Calculated properties

optB86b-vdW gives Au4S4IBr3 (P1) a mean electron mass of 0.52 electron masses.
r2SCAN+rVV10 gives Pd(111) on TiO2-ended BaTiO3(001) (cubic perovskite structure) (remark: this method failed a lab check: a work of adhesion's change between two substrates) a work of separation of 1.49 J/m², a work of adhesion (at most twice the metal's surface energy) of 1.49 J/m² and a contact angle of 102 degrees.
r2SCAN + SOC gives p-type conduction in rosiaite-type CaSb2O6 a highest power factor over relaxation time (300 K) of 18 ×10¹⁰ W/(m K² s), a highest power factor over relaxation time (600 K) of 27 ×10¹⁰ W/(m K² s) and a highest power factor over relaxation time (900 K) of 29 ×10¹⁰ W/(m K² s).
r2SCAN+U predicts that a (001)-oriented surface of Co2V2O11Se2 (P2_1/m) (2 O termination above Se, from the bulk band edges) has a surface ionization energy of 6.1 eV.